monoclinic GePdS3 [C2/m] / rev-vdW-DF2 / unit cell volume (Z = 4) 428.7 Å³
PbAl2ZrO6 [Imm2] / GGA-PBEsol / unit cell volume (Z = 2) 210.4 Å³
B20 AlPd / GGA-PBEsol / unit cell volume 114.1 Å³ / number of atoms in the cell 8
Li2AlGaI8 [I-42m] / rev-vdW-DF2 / unit cell volume 834.9 Å³ / number of formula units Z 2
tetragonal PRe3 [I-42m] / GGA-PBE / unit cell volume (Z = 8) 453.4 Å³ / volume per atom 14.17 Å³
rhombohedral Si2Ta3V3 [R32] / GGA-PBEsol / unit cell volume (hexagonal axes) 348.1 Å³ / number of formula units Z 3 / volume per atom 14.50 Å³
cubic Bi3Lu4P [Pm-3m] / PET-MAD-S 1.6 (machine-learned potential) / unit cell volume (8 atoms) 216.8 Å³
SBr2 [I-42d] / r2SCAN+rVV10 / unit cell volume (Z = 8) 720.5 Å³
hexagonal BaTl2 [P6_3/mmc] / GGA-PBEsol / unit cell volume 197.6 Å³ / number of atoms in the cell 6
orthorhombic Pt35S36Sn [Pmm2] / r2SCANh / unit cell volume 1349 Å³ / number of formula units Z 1
hexagonal lanthanum monotelluride [P6_3/mmc] / MACE-MPA-0 (machine-learned potential) / unit cell volume (4 atoms) 138.5 Å³ / volume per atom 34.63 Å³
trigonal Br6CrMgRb [P312] / r²SCAN / unit cell volume (Z = 1) 303.0 Å³
cubic Co4RuW [F-43m] / LDA (remark: doubtful) / unit cell volume 266.0 Å³ / number of atoms in the cell 24
SrZn [Cmcm] / r²SCAN / unit cell volume 250.4 Å³ / number of formula units Z 4 / volume per atom 31.30 Å³
hexagonal BaPtSn [P-6m2] / LDA / unit cell volume 83.51 Å³ / number of formula units Z 1
monoclinic Hf2S8SnZr [C2/m] / rev-vdW-DF2 / unit cell volume 549.0 Å³ / number of atoms in the cell 24 / volume per atom 22.88 Å³
orthorhombic CGe2Sn5 [Amm2] / r2SCAN+SOC / unit cell volume 436.4 Å³ / number of formula units Z 2 / volume per atom 27.28 Å³
Ti2CoNiSi2 [Pmn21] / MACE-MPA-0 (machine-learned potential) / unit cell volume 158.2 Å³ / number of atoms in the cell 12
tetragonal AlLaOSi [P4/nmm] / HSE06 / unit cell volume (8 atoms) 154.5 Å³ / volume per atom 19.31 Å³
monoclinic Bi2Cl8Mg3S2 [C2/m] / r2SCAN+D3(BJ) / unit cell volume (30 atoms) 727.5 Å³ / volume per atom 24.25 Å³
trirutile-type LiMoNbO6 / r²SCAN / unit cell volume (18 atoms) 201.8 Å³ / volume per atom 11.21 Å³
tetragonal AgInSe4Si [I-4] / r2SCAN+SOC / unit cell volume 364.7 Å³ / number of atoms in the cell 14 / volume per atom 26.05 Å³
TiAl3-type Pd3V / r²SCAN / unit cell volume 115.9 Å³ / number of formula units Z 2
RuSbAs [P2/m] / r²SCAN / unit cell volume (6 atoms) 116.0 Å³
monoclinic Ni3Pt2Si2 [C2/m] / r²SCAN / unit cell volume (Z = 2) 172.6 Å³
tetragonal Ge3Si5 [I-42m] / SevenNet-l3i5 (machine-learned potential) / unit cell volume (16 atoms) 345.1 Å³
tetragonal InNd2Ni2 [P4/mbm] / r²SCAN / unit cell volume (Z = 2) 215.0 Å³ / volume per atom 21.50 Å³
tetragonal CoIrSi [P4/nmm] / SevenNet-l3i5 (machine-learned potential) / unit cell volume 74.22 Å³ / number of atoms in the cell 6
cubic AsRuV [F-43m] / PET-OMAD-S (machine-learned potential) / unit cell volume 187.3 Å³ / number of atoms in the cell 12 / volume per atom 15.61 Å³
rutile-type iron dioxide / r²SCAN / unit cell volume 59.10 Å³ / number of atoms in the cell 6
trigonal Ge3Si4Sr [P-3m1] / r²SCAN / unit cell volume (Z = 2) 360.8 Å³ / volume per atom 22.55 Å³
MgGeF6 [P-31c] / GGA-PBEsol / unit cell volume (16 atoms) 185.5 Å³